DFT results

Cs2CdNiF6 (Fm-3m) by r²SCAN+U -> magnetic moment 0.00 Bohr magnetons per atom
CsRbVSe3 (C2/m) by r²SCAN+rVV10 -> magnetic moment 0.00 Bohr magnetons per atom
Li2BaPt (R3m) by r2SCAN -> magnetic moment 0.00 Bohr magnetons per atom
Nd2Co2Al (Immm), at 5 GPa by PBEsol -> magnetic moment 1.19 Bohr magnetons per atom